thiospinel Ni2CoS4 in Fd-3m
functional: r2SCAN
E_f: -0.5 eV/atom

C4H12N6NiS2 in P21/c
functional: r²SCAN+rVV10
electron occupation of the 1s subshell per hydrogen atom: 0.5
barycentre of the filled part of the H 1s band referenced to the valence band edge Ev: -6.87 eV
electron occupation of the 3p subshell per sulfur atom: 4.4
barycentre of the filled part of the S 3p band referenced to the valence band edge Ev: -3.09 eV

KSrHgI5 in C2/c
functional: r²SCAN+rVV10
average Bader charge of K: 0.86 e
average Bader charge of Sr: 1.54 e
average Bader charge of Hg: 0.47 e
average Bader charge of I: -0.57 e

Mg4Pd2CuAu in R-3m
functional: r2SCAN
width of the hyperbolic region: 0.00 eV
average interband contribution to Im(ε) in the 800–2500 nm range: 18

Dy2Cu(SO4)2(TeO3)2(001) slab in P-1, Dy-terminated, with O beneath, from the bulk band edges
functional: HSE06
remark: 4f levels left out
valence band maximum below the vacuum level: 8.2 eV

HgAs2O6 in P-31m, holes
functional: r²SCAN + spin-orbit coupling
S (300 K, doping 1e+18 cm⁻³): 745 μV K⁻¹
S (300 K, doping 1e+19 cm⁻³): 546 μV K⁻¹
S (300 K, doping 1e+20 cm⁻³): 348 μV K⁻¹
S (300 K, doping 1e+21 cm⁻³): 154 μV K⁻¹

Sr2SbO2Te2 in C2/m
functional: r²SCAN+rVV10
luminous transmittance T_lum for a 10 nm thin film: 58 %
width of the hyperbolic region: 0.63 eV
average interband contribution to Im(ε) in the 800–2500 nm range: 0.71

Bi4MnS7 in C2/m
functional: r2SCAN
magnetic moment per atom: 0.0 μ_B/atom

Ni5Pd in Cmmm
functional: r2SCAN
Ni-3d N(EF) per eV per Ni atom: 1.28
Pd-4d N(EF) per eV per Pd atom: 0.48

SrCoOsO6 in P312
functional: r²SCAN+U
energy separation to the next valence band of the same spin: 0.70 eV

GeB2O5 in P1
functional: r²SCAN+rVV10
elastic stiffness constant C11: 82.6 GPa
elastic stiffness constant C12: 23.4 GPa
elastic stiffness constant C13: 5.5 GPa
elastic stiffness constant C22: 167 GPa
elastic stiffness constant C23: 14.6 GPa
elastic stiffness constant C33: 25.9 GPa

ZnBeS2 in I-42d
functional: r2SCAN
B0: 87 GPa

SnSb in Pmma, 1/1 SL
functional: r2SCAN
density of states within about 0.4 eV of the Fermi energy: 0.443 states/eV per atom

AgAlTeS in I212121
functional: r²SCAN + spin-orbit coupling
σ/τ at zero doping and T = 900 K: 0.00064 ×10¹⁸ per Ω m s

RbGaGeS4 in P21
functional: r²SCAN+rVV10
E_above_hull: 0.0 meV/atom
cohesive energy (E_coh): 3.82 eV/atom
theoretical density: 3.14 g cm⁻³
lab value: RbGaGeS4 (orthorhombic): density = 3.24 g/cm³ (calculated from X-ray cell)

Sc2TiIr3 in Cmmm
functional: r2SCAN
electronic density of states at the Fermi level N(EF): 0.58 per eV per atom

ordered Ba0.25Sr1.75TiTcO6 in P4/mmm
functional: r2SCAN
modulus of rigidity (G): 110 GPa
Young's modulus: 277 GPa

Ca3Cu4Zn2 in C2/m
functional: r2SCAN
elastic stiffness constant C11: 81.2 GPa
elastic stiffness constant C12: 34.4 GPa
elastic stiffness constant C13: 33.2 GPa
elastic stiffness constant C22: 108 GPa
elastic stiffness constant C23: 57.3 GPa
elastic stiffness constant C33: 93.7 GPa

CoMnFe(PO4)3 in Pm
functional: r²SCAN+U
mean Co Bader volume: 8.1 Å³
mean Mn Bader volume: 8.3 Å³
mean Fe Bader volume: 7.9 Å³
mean P Bader volume: 2.7 Å³
mean O Bader volume: 14.3 Å³

ordered Cd0.2Zn0.8Te0.8Se0.2 in Imm2, Li replacing Zn (LiZn), 4d position, fractional coordinates 0, 0.4, 0.03, optimal growth conditions for forming this defect
functional: r²SCAN+rVV10 with HSE06 band edges
defect formation energy at mid-gap: 0.02 eV

amorphous Ti0.69Nb0.2Si0.06La0.05O2.08
functional: r2SCAN
remark: a learned potential made the glass
εs: 26.928

NaP15 in P-1, C on P's site, site 2i at 0.02 0.44 0.34
functional: r²SCAN+rVV10 with HSE06 band edges
ZPL of the conduction-band-to-defect transition (initial charge state 0): 1.45 eV
E_rel (e⁻ capture at q = 0): 0.18 eV
avg. phonon energy (e⁻ capture at q = 0): 32 meV
peak emission energy Eem for electron capture at charge 0 (if radiative): 1.28 eV

Zn2AlTe4 in P-42m
functional: r²SCAN+rVV10
theoretical band gap in the presence of spin-orbit coupling: 0.00 eV

Ir4Zn3Sn in I4/mmm
functional: r²SCAN+rVV10
atomic volume: 14 A^3/atom

KAgF4 in I4/mcm
functional: r2SCAN
lattice vibrational free energy at 50 K: 44 meV/atom
lattice vibrational free energy at 100 K: 39 meV/atom
lattice vibrational free energy at 200 K: 21 meV/atom
lattice vibrational free energy at 298 K: -6 meV/atom
lattice vibrational free energy at 600 K: -131 meV/atom
lattice vibrational free energy at 1000 K: -354 meV/atom

ordered Hf0.5Zr0.5O2 in Pc, Si–W complex (SiHf–WHf), alloy with ordered site occupancy
functional: HSE06
remark: some electrons of Si_Hf–W_Hf(-3) may be the host's own
net spin moment at charge -3: 1 Bohr magnetons

alpha-Zn3(BO3)(PO4)
functional: r2SCAN
1D u_rms(Zn) at 0 K: 0.044 Å
1D u_rms(B) at 0 K: 0.053 Å
1D u_rms(P) at 0 K: 0.040 Å
1D u_rms(O) at 0 K: 0.058 Å

BaSrNi in P21/m
functional: r²SCAN+rVV10
electronic density of states at the Fermi level N(EF): 0.67 per eV per atom

Ag2CdSiSe4 in I-4
functional: HSE06
theoretical direct gap Eg^dir: 1.84 eV

Y2BiRuO8 in Cmmm
functional: r2SCAN
first-neighbor distance r(Ru–O): 1.86 Å
first-neighbor distance r(Bi–O): 2.09 Å
first-neighbor distance r(Y–O): 2.17 Å

Ag3As0.5P0.5O4 in P-43n, chemically disordered alloy
functional: r2SCAN
remark: The cell didn't keep the structure that is given, since the atoms of one kind of site moved 0.28 Å together, so its values are those of a distorted form
mixing energy per atom (ΔE_mix): -1.2 meV/atom
ΔH_mix/[x(1 − x)]: -0.038 eV per shared site
theoretical density: 6.50 g cm⁻³
deviation from Vegard's law, (V − V_Vegard)/V_Vegard: 0.1 %

LiAg3Ni2O6 in C2/m, temperature: 300
functional: r²SCAN+U
maximum directional κL at 300 K from the r2SCAN+U phonon Boltzmann transport equation: 32.96 W/m·K
average κL at 300 K without isotope scattering (r2SCAN+U, phonon BTE): 26.68 W/m·K
relative weight of four-phonon processes in the scattering of heat-conducting phonons at 300 K (r2SCAN+U Boltzmann transport): 12.7 %
MFP above which phonons contribute half of κL at 300 K from the Boltzmann transport equation with r²SCAN+U: 52.4 nm
BTE-calculated LTC along the a axis at 300 K using r2SCAN+U: 23.10 W/m·K
b-axis κL at 300 K from the phonon BTE with r2SCAN+U: 21.77 W/m·K